Computed values

Calculations on LiIn2CrF6 (Fm-3m) with HSE06 yield a maximum absolute site-projected moment within Cr spheres of 2.45 Bohr magnetons.